Simulation summary

r²SCAN+rVV10 shifted to the HSE06 gap gives CsRb3Ag2Sb2 (space group Pm) a theoretical onset above band gap of 0.37 eV, an onset of direct absorption at 10 per μm of 2.40 eV, a direct absorption at 589 nm of 1.3 per μm and an efficiency of an ideal solar cell 0.5 μm thick by direct absorption of 18.9 %.
HSE06 gives PbSe2 (space group Pnnm) a theoretical least direct gap of 1.09 eV, a theoretical band gap with spin-orbit coupling of 0.28 eV and a theoretical least direct gap with spin-orbit coupling of 0.43 eV.
HSE06 gives Fe2IrO6 (space group Pnnm) a sizes of the largest moments within atomic spheres (Fe) of 3.92 μB, a sizes of the largest moments within atomic spheres (Ir) of 1.09 μB and a sizes of the largest moments within atomic spheres (O) of 0.29 μB.
HSE06+SOC gives p-type conduction in YPdAs (space group Pnma) a Seebeck coefficient at 300 K (doping 1e+18 per cm³) of 15 μV/K, a Seebeck coefficient at 300 K (doping 1e+19 per cm³) of 104 μV/K and a Seebeck coefficient at 300 K (doping 1e+20 per cm³) of 38 μV/K.